crystal	space group	functional	V/N [Å³ per atom]
cubic Zn3PbTe4 (zinc lead telluride)	P-43m	HSE06	33